Calculated properties

With PET-OMAD-S (machine-learned potential), we obtain for SrPb3S4 (Pm-3m) a cell volume of 207.7 Å³ and a number of atoms in the cell of 8.

Calculations on Zr2InZn6 (P6/mmm) with SG4 yield a cell volume of 152.8 Å³ and a number of atoms in the cell of 9.

With r2SCAN meta-GGA, we obtain for ZrGe7 (Pmma) a cell volume (Z = 2) of 352.5 Å³.

With rev-vdW-DF2, we obtain for TiFeCl6 (R3) a cell volume (hexagonal axes, Z = 3) of 540.9 Å³.

With SevenNet-l3i5 (machine-learned potential), we obtain for CsHgNO3Cl2 (P63/mmc) a cell volume (16 atoms) of 372.0 Å³.

With DFT (PBEsol), we obtain for TaMo2C2 (R-3m) a cell volume (hexagonal axes, Z = 3) of 176.3 Å³.

Calculations on InScGe2O7 (C2/m) with DFT (PBEsol) yield a cell volume (44 atoms) of 557.9 Å³.

With vdW-DF-cx, we obtain for RbK4CuO2Se (P4/mmm) a cell volume of 250.9 Å³ and a number of formula units Z of 1.